DFT results

DFT-r2SCAN run on Rh4Zn3Sb (space group I4/mmm) finished: convex hull distance ΔE_hull = 0.0 meV atom⁻¹, E_coh per atom = 4.10 eV/atom, Fermi-level density of states = 0.18 per eV per atom, bare Sommerfeld coefficient = 3.36 mJ/(mol K²), density = 10.73 g/cc, formation energy per atom including spin-orbit coupling = -0.505 eV/atom